Computed values

| compound | symmetry | case | functional | result |
|---|---|---|---|---|
| CaAl2C2 | P-3m1 | gap: G0W0, wavelength: 193, period: 100, width: 30, height: 150 | Meep, on r²SCAN with the gap of G0W0 from r²SCAN | wire-grid extinction ratio at 193 nm 36.0 dB; wire-grid transmittance at 193 nm 22 % |
| Li<sub>3</sub>Pt<sub>3</sub>O<sub>8</sub> | #166 | - | HSE06 | sizes of the largest moments within atomic spheres (Pt) 0.13 μB |
| C10H14ClN5O4 | P21/m | - | r²SCAN+rVV10 | computed band gap 3.19 eV |
| LiK2BiI6 | R3 | - | PBEsol | lowest optical phonon at the zone centre (negative if imaginary) 25.67 cm⁻¹; mean electronic relative permittivity 4.788; long-wavelength refractive index (mean over directions) 2.188; birefringence (extraordinary less ordinary index) 0.064 |